Simulation summary

BaCoRhGe2(100) slab [I-4m2], 6.1 Å thick film
functional: PBEsol+DMFT
coefficient of the T-linear term in the electronic heat capacity: 6.615 mJ/(mol K²)

TaTi2O6 [P4_2/mnm]
functional: PBEsol+DMFT
coefficient of the T-linear term in the electronic heat capacity: 24.084 mJ/(mol K²)

MgPdPt4 [P2_1/m]
functional: DFT-r2SCAN
distance to the convex hull: 53 meV atom⁻¹
cohesive energy per atom: 5.14 eV atom⁻¹
electronic density of states at the Fermi level N(EF): 1.03 per eV per atom
unenhanced Sommerfeld coefficient γ: 14.58 mJ/(mol K²)
mass density: 16.53 g/cm3
formation enthalpy with spin-orbit coupling: -0.375 eV atom⁻¹

Ba6SbPo2I3 [C2/m]
functional: r²SCAN+rVV10
distance to the convex hull: 0.0 meV atom⁻¹
cohesive energy per atom: 3.84 eV atom⁻¹
electronic density of states at the Fermi level N(EF): 0.37 per eV per atom
unenhanced Sommerfeld coefficient γ: 10.6 mJ/(mol K²)
mass density: 5.50 g/cm3
formation enthalpy with spin-orbit coupling: -1.688 eV atom⁻¹

AlMo3 [Immm]
functional: PBEsol+DMFT
coefficient of the T-linear term in the electronic heat capacity: 8.504 mJ/(mol K²)

HfPb2GeO8 [Cmm2]
functional: DFT-PBEsol
softest optical mode frequency at q = 0 (negative if unstable): 65.73 cm^-1
mean linear thermal expansivity at room temperature: 4.177 ×10⁻⁶ K⁻¹
Grüneisen γ(300 K): 0.832
heat capacity at constant pressure (300 K): 236.4 J/(mol K)
absolute entropy at 298.15 K: 255.0 J/(mol K)

CaCoIrB2 [I-4m2]
functional: DFT-r2SCAN
distance to the convex hull: 60 meV atom⁻¹
cohesive energy per atom: 5.77 eV atom⁻¹
electronic density of states at the Fermi level N(EF): 0.15 per eV per atom
unenhanced Sommerfeld coefficient γ: 1.70 mJ/(mol K²)
mass density: 7.56 g/cm3
formation enthalpy with spin-orbit coupling: -0.498 eV atom⁻¹

CrSiF6·4H2O [P2_1/c]
functional: r²SCAN+U+rVV10
S_vib at 50 K: 28 J/(mol K)
S_vib at 100 K: 84 J/(mol K)
S_vib at 200 K: 200 J/(mol K)
S_vib at 298 K: 300 J/(mol K)
S_vib at 600 K: 534 J/(mol K)
S_vib at 1000 K: 736 J/(mol K)